Computed values

With SevenNet-0 (machine-learned potential), we obtain for AlAuSe2 (No. 13) a cell volume of 183.1 Å³, a number of formula units Z of 2 and a volume per atom of 22.88 Å³. With rev-vdW-DF2, we obtain for lacunar spinel V4AlS8 (No. 216) a cell volume (52 atoms) of 885.0 Å³. Calculations on InAu2Mg7 (No. 139) with r²SCAN+rVV10 yield a cell volume of 430.4 Å³ and a number of formula units Z of 2. With CHGNet 0.3.0 (machine-learned potential), we obtain for antifluorite magnesium plumbide a cell volume of 334.8 Å³, a number of atoms in the cell of 12 and a volume per atom of 27.90 Å³. With DFT (PBEsol), we obtain for Au3CuTi2 (No. 99) a cell volume of 93.65 Å³, a number of atoms in the cell of 6 and a volume per atom of 15.61 Å³. With DFT (PBEsol), we obtain for SnMgCu2S2Se2 (No. 5) a cell volume of 350.0 Å³ and a number of atoms in the cell of 16. Calculations on HfNi2Cu (P4/mmm) with r2SCAN meta-GGA yield a cell volume of 53.20 Å³, a number of formula units Z of 1 and a volume per atom of 13.30 Å³. Calculations on NpAuNaTe3 (No. 63) with r²SCAN+rVV10 yield a cell volume (24 atoms) of 709.9 Å³. With DFT (PBEsol), we obtain for InScO3 (No. 33) a cell volume of 234.7 Å³ and a number of atoms in the cell of 20. With r2SCAN meta-GGA, we obtain for Sc4Pd2AgZn (R-3m) a cell volume (hexagonal axes) of 444.2 Å³ and a number of atoms in the cell of 24. Calculations on MgZnO2 (P-4m2) with PET-OMat-S (machine-learned potential) yield a cell volume (4 atoms) of 49.24 Å³ and a volume per atom of 12.31 Å³. With LDA+U, we obtain for colquiriite lithium calcium aluminum fluoride a cell volume of 197.6 Å³ and a number of formula units Z of 2.